With MACE-MPA-0 (machine-learned potential), we obtain for Ni5PdSi3 (Amm2) a unit cell volume of 209.2 Å³, a number of atoms in the cell of 18 and a volume per atom of 11.62 Å³.
With DFT (r2SCAN), we obtain for SrAu6Zn3 (P2_1/c) a unit cell volume of 378.6 Å³ and a number of atoms in the cell of 20.
Calculations on pyrite-type CdS2 with hybrid DFT (HSE06) yield a conventional cell volume of 256.2 Å³ and a number of atoms in the cell of 12.
Calculations on α-manganese(II) sulfate with vdW-DF-cx yield a unit cell volume (24 atoms) of 287.5 Å³.
Calculations on HZO (HfZrO4) (P2_1/m) with DFT (r2SCAN) yield a unit-cell volume (12 atoms) of 120.1 Å³.
Calculations on NiZnC6N6 (Fm-3m) with hybrid DFT (HSE06) yield a unit cell volume of 1094 Å³ and a number of atoms in the cell of 56.
Calculations on TlErSe2 (R-3m) with r2SCAN+rVV10 yield a volume of the conventional unit cell (hexagonal axes, 12 atoms) of 334.6 Å³ and a volume per atom of 27.88 Å³.
Calculations on Ag2PbTiS2Se2 (C2) with DFT (r2SCAN) yield a cell volume V of 397.3 Å³ and a number of atoms in the cell of 16.
With DFT (PBEsol), we obtain for BaCuZn2 (Cmcm) a volume of the conventional unit cell (Z = 4) of 348.9 Å³.
Calculations on Co2IrNb4Se12 (C2/m) with r2SCAN+rVV10 yield a unit-cell volume (38 atoms) of 802.6 Å³.
With DFT (r2SCAN), we obtain for monoclinic NiCo2Se4 (C2/m) a volume of the conventional unit cell (Z = 2) of 228.9 Å³.
With DFT (PBEsol), we obtain for Cs2P3 (Fmmm) a cell volume V of 1387 Å³ and a number of formula units Z of 8.
Calculations on Gd3InTa12O36 (Cm) with DFT (r2SCAN) yield a cell volume of 1293 Å³, a number of atoms in the cell of 104 and a volume per atom of 12.43 Å³.
Calculations on NbAl8 (I4/mmm) with DFT (PBEsol) yield a volume of the conventional unit cell (Z = 2) of 291.3 Å³.
Calculations on Ba2PCl (R-3m) with PET-OMat-S (machine-learned potential) yield a volume of the unit cell (hexagonal axes) of 436.5 Å³ and a number of atoms in the cell of 12.
With r2SCAN+rVV10, we obtain for Ga5BN6 (P-62m) a unit cell volume (Z = 1) of 148.8 Å³ and a volume per atom of 12.40 Å³.